First-principles data

r2SCAN meta-GGA run on Fe5AlSi4 [P4/mmm] finished: calculated bandgap energy = 0.0 eV
DFT (PBEsol) run on ordered CuIn0.75Ga0.25O2 [P-3m1] finished: lowest optical phonon frequency at Γ (imaginary shown as negative) = 24.44 1/cm, average lattice thermal conductivity at 300 K = 9.766 W/m-K, κL perpendicular to c at 300 K = 7.793 W/m-K, κph ∥ c at 300 K = 13.71 W/m-K, κl,avg (300 K, no isotope scattering) = 9.892 W/m-K
r2SCAN+rVV10 and r2SCAN run on pharmacolite (CaHAsO4·2H2O) finished: single-crystal elastic constant C44 = 16.6 GPa, single-crystal elastic constant C55 = 25.8 GPa, single-crystal elastic constant C66 = 8.8 GPa, single-crystal elastic constant C15 = -2.3 GPa, single-crystal elastic constant C25 = -2.7 GPa, single-crystal elastic constant C35 = -5.9 GPa
HSE06 hybrid DFT run on BaCaZnS3 [Cmcm] finished: optical dielectric constant = 4.65, optical refractive index = 2.16, Δn = 0.066, reflectance in the transparent region below the gap = 0.134, electronic polarizability = 19.4 Å³ per formula unit